{"compound": "1T-platinum diselenide", "space_group": "P-3m1, no. 164", "method": "PBE+D3(BJ)", "unit cell volume (Z = 1) [Å³]": 59.38, "volume per atom [Å³]": 19.79}
{"compound": "LiPt4Sc5", "space_group": "P4/mmm, no. 123", "method": "DFT-r2SCAN", "unit cell volume [Å³]": 183.0, "number of atoms in the cell": 10}
{"compound": "W4NbSi3C8", "space_group": "P3m1, no. 156", "method": "PET-MAD-S 1.6 (machine-learned potential)", "unit cell volume [Å³]": 190.7, "number of formula units Z": 1}
{"compound": "MgZn3Cd2O6", "space_group": "Cm", "method": "SevenNet-l3i5 (machine-learned potential)", "unit cell volume (Z = 2) [Å³]": 330.7}
{"compound": "B1 lead(II) sulfide", "method": "PET-OMAD-S (machine-learned potential)", "unit cell volume [Å³]": 205.9, "number of formula units Z": 4, "volume per atom [Å³]": 25.74}
{"compound": "MgBaGe", "space_group": "F-43m, no. 216", "method": "DFT-PBEsol", "unit cell volume (Z = 4) [Å³]": 381.1, "volume per atom [Å³]": 31.75}
{"compound": "TlHg2WF6", "space_group": "Immm, no. 71", "method": "r2SCAN+SOC", "unit cell volume [Å³]": 434.1, "number of formula units Z": 2, "volume per atom [Å³]": 21.70}
{"compound": "DyNaS2", "space_group": "R-3m, no. 166", "method": "PET-OMat-S (machine-learned potential)", "unit cell volume (hexagonal axes, 12 atoms) [Å³]": 275.3}
{"compound": "N2H4S6Cl8", "space_group": "C2, no. 5", "method": "r2SCAN+D4", "unit cell volume (Z = 2) [Å³]": 874.8, "volume per atom [Å³]": 21.87}
{"compound": "In2Pt2AgCd", "space_group": "P-4m2, no. 115", "method": "DFT-PBEsol", "unit cell volume (6 atoms) [Å³]": 125.2}
{"compound": "Zn2Cu2MgSr", "space_group": "P-3m1, no. 164", "method": "DFT-r2SCAN", "unit cell volume (Z = 1) [Å³]": 116.3}
{"compound": "V2HfN", "space_group": "P4/nmm, no. 129", "method": "r2SCAN+SOC", "unit cell volume (8 atoms) [Å³]": 101.8}
{"compound": "AlScN2", "space_group": "P3m1, no. 156", "method": "DFT-PBEsol", "unit cell volume [Å³]": 48.87, "number of formula units Z": 1}
{"compound": "Ga3Cr7", "space_group": "C2/m, no. 12", "method": "MACE-MPA-0 (machine-learned potential)", "unit cell volume [Å³]": 260.1, "number of formula units Z": 2}
{"compound": "Ra6TmAcB6O18", "space_group": "R-3, no. 148", "method": "DFT-r2SCAN", "unit cell volume (hexagonal axes) [Å³]": 1504, "number of atoms in the cell": 96}
{"compound": "Hg2CdMgTe4", "space_group": "Pm, no. 6", "method": "PET-MAD-S 1.6 (machine-learned potential)", "unit cell volume [Å³]": 280.1, "number of atoms in the cell": 8}